At the r2SCAN level, FeRuP (#62) shows a volume per atom of 12 Å³ per atom.
At the LDA level, V2SnO6 (P-31m) (spins ferromagnetic) shows a magnetic moment of 0.2 μB per atom.
At the r²SCAN with HSE06 band edges level, N on F's site in SrCaNF (R3m) (remark: further charges may be stable) shows a (−/2−) defect level above the top of the valence band of 1.30 eV and a (−/2−) defect level below the bottom of the conduction band of 1.55 eV.
At the LDA level, UPt2Al3 (#191) (remark: not the ground state) shows a volume per atom of 17 Å³ per atom.
According to PBEsol, IrRh2Co4 (#12) has a DOS within ~0.4 eV of E_F of 1.421 states/eV per atom, a near-E_F spin polarization of -16.76 % and a highest spin moment of any atom of 1.685 μB.
At the r²SCAN+rVV10 level, orthorhombic BaZnOS (010) with a body-centered cubic Nb (110) overlayer shows a closest atomic contact across the interface of 2.42 Å and an interfacial dipole shift of 1.35 eV.
According to SOGGA, Sr2MnNbO6 (Fm-3m) (started as I4/mmm) has a DOS within ~0.2 eV of E_F of 0.201 states/eV per atom, a near-E_F spin polarization of -92.56 %, a highest spin moment of any atom of 1.957 μB and a total-energy difference E − E_Fm-3m of 0.00 meV per atom.
According to r²SCAN with HSE06 band edges, a Pr_Ho center in PrHo3S6 (#11) (Wyckoff site 2e at 0.68, 0.25, 0.0, growth conditions giving the lowest defect formation energy) has a formation energy ΔE_f with the Fermi level at the center of the bandgap of -0.02 eV.
At the PBEsol level, La2GaSi2 (P4/mbm) (remark: without LO-TO splitting) shows a highest-frequency Γ mode without LO–TO splitting of 384 cm^-1.
At the r2SCAN level, HfTi2Ni4Sb4 (#121) (remark: signs depend on the cell's orientation) shows a piezoelectric tensor component e14 of -0.26 C/m² and a piezoelectric tensor component e36 of -0.23 C/m².
According to PBEsol+SOC, HfTiVTe6 (#156) has a DOS within ~0.2 eV of E_F of 0.586 states/eV per atom, a highest spin moment of any atom of 1.423 μB and a maximum absolute local orbital moment of 0.032 μB.
At the r²SCAN+rVV10 level, Rb2Cd3Br8 (C2/m) shows a m_h* (∥ b) of 3.8 mₑ and a c-axis hole mass m_h,c of 5.7 mₑ.